Computed values

CuMg$_2$IBr$_4$ in P2$_1$/m; r2SCAN+rVV10; volume of the conventional unit cell: 427.4 Å³; number of formula units Z: 2
Ti$_6$ZnGe in P$\bar{6}$m2; r²SCAN; volume of the conventional unit cell: 127.8 Å³; number of atoms in the cell: 8